Compound, Symmetry, System, Functional, Result
Pd3 Pt2 Sn2, "C2/m, No. 12", -, DFT-r2SCAN, ratio of absorption cross-section to particle volume for a small sphere suspended in water at wavelengths of 400 to 700 nm 22 μm²/μm³; ratio of absorption cross-section to particle volume for a small sphere suspended in water at wavelengths of 700 to 1350 nm 5.5 μm²/μm³
KCa3GaAl2Ge3O14, Cm, -, "derived from HSE06, and from the Bethe-Salpeter equation (on r2SCAN's bands, from G0W0's gap), with any spin-orbit correction", spin-orbit-corrected transition energy of the lowest dipole-allowed exciton 5.77 eV
B2 Ba1 Be2 F2 O6 Zn1, "P-3, No. 147", -, r2SCAN shifted to the HSE06 gap, refractive index perpendicular to the c axis at 589 nm 1.69; n_c(589 nm) 1.65
LiAsF6, R-3, -, DFT-r2SCAN, √⟨u²⟩ per Cartesian component for Li at 298 K 0.141 Å; √⟨u²⟩ per Cartesian component for As at 298 K 0.096 Å; √⟨u²⟩ per Cartesian component for F at 298 K 0.130 Å
Cr1 F5 Mn1, "C2/c, No. 15", T = 300 K, r2SCAN+U, cubic anharmonic force as a percentage of the harmonic force at classical thermal displacements 18; percent of heat-carrying phonon scattering due to four-phonon processes 28; Wigner coherence term as a percentage of total κ_L 33
Cr1 S3 Th1, "Pnma, No. 62", -, DFT-r2SCAN, average frequency weighted by the Cr partial VDOS 175 1/cm; average frequency weighted by the Th partial VDOS 90 1/cm; average frequency weighted by the S partial VDOS 238 1/cm
Mg4Pd5Zn, P4/mmm, -, DFT-r2SCAN, L* value 83; a* (CIELAB colour) 1; CIE b* 10; C* 10
Al6 Fe1 Ga2, "P-62m, No. 189", -, DFT-r2SCAN, atomic volume 15.4 Å³/atom